Calculated properties

## triclinic GaAgGe2AsP3 (P1)
HSE06 results
calculated min. direct gap: 0.96 eV
calculated SOC-corrected band gap: 0.88 eV

## monoclinic Al2SrLiN3 (C2/m)
HSE06 results
calculated min. direct gap: 4.20 eV
calculated SOC-corrected band gap: 4.20 eV
density: 3.75 g/cm³
decomposition energy (negative if stable): 59 meV per atom

## triclinic C4H6N4O4 (P-1)
HSE06 results
calculated min. direct gap: 4.18 eV
calculated SOC-corrected band gap: 4.15 eV

## triclinic NbMnMg2O6 (P1)
r2SCAN+U results
calculated min. direct gap: 1.49 eV

## tetragonal HfEuLi2F8 (I-4)
HSE06 results
calculated min. direct gap: 3.21 eV
calculated SOC-corrected band gap: 2.93 eV

## rhombohedral ReNa2Cl6 (R-3)
HSE06 results
calculated min. direct gap: 3.09 eV

## Sc2ZrTaN5 (P1), no spin
r2SCAN results
calculated min. direct gap: 1.58 eV

## orthorhombic CuGe2P3 (Imm2)
HSE06 results
calculated min. direct gap: 0.58 eV
density: 4.34 g/cm³
decomposition energy (negative if stable): 8 meV per atom
experimental value: CuGe2P3 (E1, F-43m): optical gap 0.9 eV (powder, 300 K, diffuse reflection); CuGe2P3 (phase not stated): density 4.318 g/cm³

## orthorhombic ZrZnSr2Se5 (Cmc2_1)
r2SCAN+rVV10 results
calculated min. direct gap: 0.83 eV

## monoclinic Mn2CuBa2F14 (C2/c)
r2SCAN+U results
calculated min. direct gap: 1.40 eV

## orthorhombic LuBaLiO3 (Cmcm)
HSE06 results
calculated min. direct gap: 4.59 eV
calculated SOC-corrected band gap: 4.36 eV
calculated smallest same-k valence-to-conduction gap with SOC: 4.55 eV

## Cs5CuP2 (P63/mmc)
HSE06 results
calculated min. direct gap: 1.19 eV
calculated SOC-corrected band gap: 0.76 eV

## o-zirconium(IV) nitride
HSE06 results
calculated min. direct gap: 1.98 eV
experimental value: Zr3N4 (cubic Th3P4 type, I-43d): band gap 1.6 eV (direct; spectroscopy combined with theory, soft X-ray spectroscopy)

## tetragonal AlSr2HO3 (I4mm)
r2SCAN results
calculated min. direct gap: 4.92 eV

## orthorhombic calcium selenogallate (Fddd)
HSE06 results
calculated min. direct gap: 3.06 eV
calculated SOC-corrected band gap: 2.97 eV

## triclinic copper(II) perrhenate (P-1)
HSE06 results
calculated min. direct gap: 3.73 eV
calculated SOC-corrected band gap: 3.69 eV